{"formula": "hexagonal Hf(0001) deposited on cubic Cu3VS4(110)", "xc": "r²SCAN+rVV10 with HSE06 band edges", "remark": "this method failed a lab check: a barrier's change between two metals on one substrate", "n-type barrier height [eV]": 0.551, "p-type barrier height [eV]": 1.45}
{"formula": "RuGa/Ge(111)", "xc": "r²SCAN with HSE06 band edges", "remark": "this method failed its lab check", "n-type barrier height [eV]": 0.66, "p-type barrier height [eV]": -0.01}
{"formula": "PdIn on BeTe(001)", "xc": "r²SCAN with HSE06 band edges", "remark": "this method failed a lab check: a barrier's change between two contacts on one III–V crystal; this method failed a lab check: a barrier's change between two nitrides or other such compounds on Si or Ge", "n-type barrier height [eV]": 1.76, "p-type barrier height [eV]": 0.646}
{"formula": "P63/mmc Er(10-10) on C2/c SrGa4O7(100)", "xc": "r²SCAN+rVV10 with HSE06 band edges", "remark": "this method failed a lab check: a barrier's change between two metals on one substrate; 4f levels left out", "n-type barrier height [eV]": 1.01, "p-type barrier height [eV]": 3.36}
{"formula": "Cl as an interstitial at the interface of Ti(0001) on 4H-SiC(0001)", "case": "3.05×10¹⁴ per cm²", "xc": "r2SCAN", "remark": "the cell has a built-in field; a lone dopant may differ; an idealized interface; this method failed its lab check on Si and Ge", "electron Schottky barrier height [eV]": 0.97, "valence-band Schottky barrier [eV]": 1.63}
{"formula": "Fm-3m Ir(100) on Pnma SrZrO3(010)", "xc": "r²SCAN+rVV10 with HSE06 band edges", "remark": "this method failed a lab check: a barrier's change between two metals on one substrate", "n-type barrier height [eV]": 2.44, "p-type barrier height [eV]": 2.87}
{"formula": "TaSn2/GaAs(110)", "xc": "r²SCAN with HSE06 band edges", "remark": "this method failed its lab check", "n-type barrier height [eV]": 0.97, "p-type barrier height [eV]": 0.26}
{"formula": "Hf/BAs(110)", "xc": "r²SCAN with HSE06 band edges", "remark": "this method failed a lab check: a barrier's change between two contacts on one III–V crystal; this method failed a lab check: a barrier's change between two nitrides or other such compounds on Si or Ge", "n-type barrier height [eV]": 1.08, "p-type barrier height [eV]": 0.679}
{"formula": "cubic Au(100) deposited on cubic ZnTe(100), lattice match 2", "experiment": "Au on ZnTe: Schottky barrier for holes 0.65 eV (p-type)", "xc": "r²SCAN+rVV10 with HSE06 band edges", "remark": "this method failed a lab check: a barrier's change between two metals on one substrate", "n-type barrier height [eV]": 1.44, "p-type barrier height [eV]": 0.596}
{"formula": "Hf5Si3/Si(110), with S segregation", "xc": "r²SCAN with HSE06 band edges", "remark": "this method failed its lab check", "n-type barrier height [eV]": 0.74, "p-type barrier height [eV]": 0.38}
{"formula": "S in place of Si at the interface of TiN(001) on Si(001)", "case": "1.35×10¹⁴ per cm²", "xc": "HSE06", "remark": "a lone dopant may differ; an idealized interface; the same calculation in r2SCAN failed its lab check", "electron Schottky barrier height [eV]": 0.71, "valence-band Schottky barrier [eV]": 0.44}
{"formula": "Nb3Au2/In2AsP(110)", "xc": "r²SCAN with HSE06 band edges", "remark": "this method failed its lab check", "n-type barrier height [eV]": 0.03, "p-type barrier height [eV]": 0.72}